vdW-DF3-opt2 run on tetragonal tungstic oxide (P4/nmm), +6.75% [100]/[001] shear strain (remark: doubtful) finished: conduction-band effective mass = 0.25 m₀ [measured: unstrained WO3 (P21/c): electron mass 0.9 m_e (298 K, approximate value)]
DFT-HSE06 run on Ga2SiO5 (Pnma) finished: computed band-gap energy = 5.4 eV
DFT-PBEsol run on Y2MnZrS6 (R3) finished: mean atomic volume = 22 Å^3/atom
r2SCAN with HSE06 band edges run on Ga2GeO5 (Cmcm), Sb-on-Ge substitution (remark: further charges may be stable) finished: (+1/−1) defect level above the top of the valence band = 4.25 eV, (+1/−1) defect level below the bottom of the conduction band = 0.29 eV
PET-OMat-S (machine-learned potential) run on SnHg3Mg4S6Te2 (I4mm) finished: ΔH_f = -0.6 eV/atom
DFT-r2SCAN run on Mo2B3 (Cmcm) finished: worst-axis ρ_0λ = 17.3 ×10⁻¹⁶ Ω m²
DFT-r2SCAN run on MnCoNiIn (F-43m) finished: plasma energy ħω_p = 5.91 eV, √⟨v_F²⟩ = 7.61 ×10⁵ m/s, product of electrical resistivity ρ and carrier mean free path λ = 11.8 ×10⁻¹⁶ Ω m², spin polarization of the current = 86 %
PBEsol+DMFT run on D022 VAl3 (I4/mmm) finished: maximum long-time d-shell magnetic moment in the paramagnetic phase = 0.163 Bohr magnetons, highest instantaneous on-site magnetic moment of the d electrons = 1.846 Bohr magnetons, quasiparticle mass enhancement 1/Z = 1.255
SOGGA run on Ti5Ru3 (P4/mmm), (110) facet, t_film = 8.6 Å finished: electronic density of states near the Fermi level (within about 0.2 eV) = 0.760 states/eV per atom
r2SCAN-L run on SrCaO2 (P4/mmm), at 6 GPa finished: mean atomic volume = 15 Å^3/atom
DFT-r2SCAN run on GdP5 (P2_1/m) finished: bulk elastic modulus = 67 GPa
r2SCAN+U run on NiMnTaO6 (P4_2nm) finished: net spin moment = 0.4 μB/atom
DFT-r2SCAN run on ZrIrAl5 (P4/mmm) finished: unscreened free-carrier plasma energy ħω_p = 5.32 eV, minimum unscreened plasma energy over polarizations = 4.36 eV, lowest plasmon frequency = 17.07 eV, solar energy absorption of an opaque layer = 45 %, light transmittance τ_v of a 10 nm layer = 28 %, spectral width of the hyperbolic regime = 0.00 eV
r2SCAN+U run on BaSr2CrF8 (P-1) finished: 300 K effective density of valence-band states N_V = 1e+21 cm^-3, valence-band separation E_v1 − E_v2 within the VBM spin channel = 0.30 eV
HSEsol run on SrCa7Sc16Se32 (C2/m) finished: net spin moment = 0.0 μB/atom
r2SCAN+rVV10 run on NaLiAg2I4 (I-4) finished: avg. Bader charge (Na) = 0.85 e, avg. Bader charge (Li) = 0.89 e, avg. Bader charge (Ag) = 0.34 e, avg. Bader charge (I) = -0.61 e
r2SCAN+rVV10 run on chalconatronite (Na2Cu(CO3)2·3H2O) finished: E above hull = 13 meV atom⁻¹, cohesive energy per atom = 4.44 eV/atom, crystal density = 2.41 g cm⁻³ [measured: density 2.27 g/cm³ (chalconatronite, measured specific gravity)]
AFQMC on cohesion (with the RPA's size correction) run on SrMg2Ga2N4 (C2/m) finished: AFQMC cohesive energy = 4.18 eV/atom, correlation share of E_coh = 46.5 %
DFT-HSE06 run on Ag2PbBiF8 (P-1) finished: largest absolute integrated magnetization in any Ag atomic sphere = 0.34 Bohr magnetons
TASK run on zircon-type YAsO4 (I41/amd) finished: TASK-calculated energy separation between the lowest direct gap and the fundamental gap = 0.00 eV
the study of adsorption in HSE06 (starting from r2SCAN's structures) run on Ce2Ni2Rh4B (I4/mmm), (101) facet finished: energy of oxygen adsorption with the Heyd–Scuseria–Ernzerhof (HSE06) functional = -0.68 eV, energy of nitrogen adsorption with the Heyd–Scuseria–Ernzerhof (HSE06) functional = 0.11 eV, nitrogen adsorption energy minus oxygen adsorption energy with the HSE06 hybrid functional = 0.792 eV
revPBE0 run on rocksalt gallium(III) nitride (Fm-3m) (remark: doubtful: it includes the strain energy of another functional's geometry) finished: ΔE relative to the WZ phase = 500.1 meV atom⁻¹
r2SCAN+rVV10 run on KSrHgSb (F-43m) finished: m_e* (DOS) = 1.9 m₀, conduction band effective density of states N_c at room temperature = 6.4e+19 cm^-3, E_CB2 − E_CB1 = 0.12 eV, hole effective mass = 0.35 m₀, m*_DOS,h = 1.9 m₀, 300 K effective density of valence-band states N_V = 6.7e+19 cm^-3
EAM (force field) run on L10 NiPt (P4/mmm) finished: lowest zone-center optical phonon frequency (negative if imaginary) = 166.7 cm-1